Calculated properties

With vdW-DF3-opt1, we obtain for NiTa2V in P4/mmm a unit-cell volume of 58.68 Å³ and a number of atoms in the cell of 4.
Calculations on dilithium tetraborate in I4_1cd with LDA yield a unit-cell volume of 888.2 Å³ and a number of formula units Z of 8.
Calculations on In2Se7Y4 in P2_1/m with r2SCAN+rVV10 yield a unit-cell volume (Z = 2) of 730.6 Å³ and a volume per atom of 28.10 Å³.
Calculations on NiPd3 in Pm-3m with r2SCAN yield a unit-cell volume of 56.00 Å³ and a number of atoms in the cell of 4.
Calculations on Al4FeZr in P4/mmm with r2SCAN yield a unit-cell volume (12 atoms) of 188.3 Å³ and a volume per atom of 15.69 Å³.
With PET-MAD-S 1.6+D3(BJ) (machine-learned potential), we obtain for Al2Ca2Se5 in P-3m1 a unit-cell volume (9 atoms) of 230.3 Å³.
Calculations on ordered YSc0.5Ga0.5N2 in Pmmm with MACE-MPA-0 (machine-learned potential) yield a unit-cell volume of 104.0 Å³ and a number of atoms in the cell of 8.
With PET-OMat-S (machine-learned potential), we obtain for B2CoFe in P2_1/m a unit-cell volume (8 atoms) of 63.05 Å³ and a volume per atom of 7.882 Å³.
Calculations on B2Rh3Tb in P6/mmm with r2SCAN yield a unit-cell volume of 78.48 Å³ and a number of formula units Z of 1.
Calculations on aluminium antimonide in F-43m with HSE06 yield a unit-cell volume (Z = 4) of 234.9 Å³ and a volume per atom of 29.37 Å³.
Calculations on Cu2RhTiO6 in Ibca with r2SCAN yield a unit-cell volume of 831.2 Å³ and a number of atoms in the cell of 80.
With PET-MAD-S 1.6+D3(BJ) (machine-learned potential), we obtain for BCuHg2S2Se2 in P1 a unit-cell volume of 163.2 Å³ and a number of atoms in the cell of 8.
Calculations on chromium carbonyl in Pnma with PBE yield a unit-cell volume (52 atoms) of 1018 Å³.
Calculations on CNNaO in R3m with PET-MAD-S 1.6 (machine-learned potential) yield a unit-cell volume (hexagonal axes, 12 atoms) of 167.2 Å³.
Calculations on CsAs2Se3 in Pnma with r2SCAN+rVV10 yield a unit-cell volume (48 atoms) of 1471 Å³ and a volume per atom of 30.64 Å³.
With PET-MAD-S 1.6 (machine-learned potential), we obtain for GeNbSi3W in Cm a unit-cell volume (12 atoms) of 172.0 Å³.